Calculated properties

Formula  Space group  Method  Band centre from the Fermi level (filled shells, I 5p) [eV]
Cs2 I6 Na1 Yb1  Fm-3m  r²SCAN+rVV10  -1.22